Simulation summary

Task: estimate the PBEsol result for tetragonal barium gallium niobium oxide Ba<sub>2</sub>GaNbO<sub>6</sub> (I4/mmm) (at the lattice parameters of Sr<sub>2</sub>GaNbO<sub>6</sub>).
Answer: lowest optical phonon at the zone centre (negative if imaginary) 138.8 cm⁻¹

Q: What does r2SCAN+rVV10 give for trigonal Ce<sub>2</sub>PbAt<sub>2</sub> (P-3m1)?
A: The mean electron effective mass is 0.48 m_e.

Task: estimate the r²SCAN result for trigonal ruthenium copper silicide RuCu<sub>3</sub>Si<sub>3</sub> (P-3m1).
Answer: theoretical band gap 0.0 eV

Q: What does HSE06 give for cubic hafnium platinum silicide HfPtSi (F-43m) (uniaxial strain ε = +2% along [001])?
A: The theoretical band gap is 1.7 eV.

Task: estimate the r²SCAN result for monoclinic La-Fe-Sn compound La<sub>3</sub>FeSn<sub>3</sub> (C2/m).
Answer: elastic constant (C11) 106 GPa, elastic constant (C12) 39.2 GPa, elastic constant (C13) 25.2 GPa, elastic constant (C22) 111 GPa, elastic constant (C23) 44.4 GPa and elastic constant (C33) 113 GPa

Task: estimate the r2SCAN+U result for triclinic barium copper iron fluoride Ba<sub>2</sub>Cu<sub>2</sub>FeF<sub>12</sub> (P-1).
Answer: elastic constant (C45) -4.3 GPa, elastic constant (C46) 0.8 GPa and elastic constant (C56) 0.1 GPa

Q: What does r2SCAN shifted to the HSE06 gap give for monoclinic rubidium barium plutonium oxide Rb<sub>3</sub>BaPu<sub>2</sub>O<sub>9</sub> (Cm)?
A: The theoretical onset above band gap is 0.04 eV, the onset of direct absorption at 10 per μm is 3.70 eV, the direct absorption at 589 nm is 0.00 per μm and the efficiency of an ideal solar cell 0.5 μm thick by direct absorption is 10.9 %.

Q: What does r²SCAN give for monoclinic barium palladium fluoride BaPdF<sub>5</sub> (C2/c)?
A: The hole mass (along c) is 0.22 m_e and the hole mass (along b) is 38 m_e.

Task: estimate the r2SCAN+rVV10 result for a film of tetragonal W<sub>2</sub>B(001) on hexagonal Al<sub>5</sub>C<sub>3</sub>N(0001).
Answer: shortest distance across 2.28 Å and interface dipole 2.01 eV

Task: estimate the r2SCAN+rVV10 result for Ba4ZrAs4 (P42/nmc) (at 600 K).
Answer: frequency below which heat is carried (50%) 27 cm-1 and frequency below which heat is carried (90%) 75 cm-1

Task: estimate the r²SCAN result for orthorhombic La-Rh-Ga compound La<sub>11</sub>Rh<sub>4</sub>Ga<sub>9</sub> (Cmmm).
Answer: mean Bader basin volume (La) 23.6 Å³, mean Bader basin volume (Rh) 23.4 Å³ and mean Bader basin volume (Ga) 27.1 Å³

Task: estimate the PBEsol result for tetragonal calcium gallium indium sulfide CaGaInS<sub>4</sub> (P4/nbm) (remark: without LO-TO splitting).
Answer: highest zone-center phonon frequency 378 cm-1